DFT results

| Crystal | Symmetry | Functional | Result |
|---|---|---|---|
| Hf3PdNi2 | P4/mmm | MACE-MPA-0 (machine-learned potential) | unit cell volume (Z = 1) 101.5 Å³ |
| ScGaB$_2$O$_6$ | R$\bar{3}$ | r2SCAN | volume of the conventional unit cell (hexagonal axes) 278.4 Å³; number of atoms in the cell 30; volume per atom 9.280 Å³ |
| RuNiSi4 | P4/mmm | PET-OMat-S (machine-learned potential) | conventional cell volume (6 atoms) 85.73 Å³; volume per atom 14.29 Å³ |
| germanium | Cmcm | Tersoff (force field) | volume of the unit cell (24 atoms) 600.9 Å³ |
| Ga$_7$Pd$_2$Mg$_3$ | C2/c | r2SCAN | unit cell volume (Z = 4) 845.8 Å³ |
| RhTbSb | P6$_3$mc | r2SCAN | conventional cell volume 129.7 Å³; number of atoms in the cell 6 |
| scheelite-type yttrium orthoarsenate | - | r2SCAN | volume of the unit cell (Z = 4) 279.8 Å³ |
| CoCu$_3$ | R$\bar{3}$m | HSE06 | unit cell volume (hexagonal axes, Z = 3) 146.8 Å³ |
| Hg$_7$BeSSe$_7$ | P3m1 | r²SCAN+SOC | unit cell volume (Z = 1) 436.6 Å³ |
| NbLuSe$_4$ | C2/c | rev-vdW-DF2 | unit cell volume 577.9 Å³; number of formula units Z 4 |
| Ta$_2$BeSiO$_8$ | I$\bar{4}$m2 | HSE06 | unit cell volume (Z = 2) 234.7 Å³ |
| cubic BaSnO3 | Pm-3m | PBEsol | volume of the conventional unit cell (Z = 1) 70.70 Å³ |
| Ta$_2$Ti$_3$C$_4$ | C2/m | r2SCAN | unit cell volume (Z = 2) 207.9 Å³; volume per atom 11.55 Å³ |
| ZrSe | P4/nmm | PBEsol | cell volume 78.68 Å³; number of atoms in the cell 4 |
| InIr$_2$Ca$_6$ | Immm | r2SCAN | conventional cell volume 1016 Å³; number of formula units Z 4 |
| TaV3Pt4 | I4/mmm | HSE06 | volume of the conventional unit cell (Z = 2) 231.0 Å³ |
| Au$_3$PS$_3$ | R3c | PBEsol | volume of the conventional unit cell (hexagonal axes) 860.4 Å³; number of formula units Z 6 |
| IrTa$_9$Sb$_2$ | I4/mmm | r²SCAN+rVV10 | unit cell volume 426.0 Å³; number of atoms in the cell 24 |
| MgZnO2 | Cm | MACE-MPA-0 (machine-learned potential) | unit cell volume 196.0 Å³; number of formula units Z 4 |
| ordered In$_{0.25}$Ga$_{0.75}$P$_{0.25}$Sb$_{0.75}$ | Pmm2 | PBEsol | unit-cell volume (8 atoms) 220.3 Å³; volume per atom 27.54 Å³ |
| MoHfTi$_2$Si$_4$ | Pmm2 | PBEsol | unit-cell volume (8 atoms) 119.3 Å³ |
| BaPdSn3 | I4mm | r²SCAN+rVV10 | unit cell volume 268.6 Å³; number of atoms in the cell 10 |
| BiOF | R-3m | MACE-MPA-0+D3(BJ) (machine-learned potential) | cell volume (hexagonal axes) 281.9 Å³; number of formula units Z 6; volume per atom 15.66 Å³ |
| PtPr | Pnma | revPBE | conventional cell volume (Z = 4) 203.5 Å³ |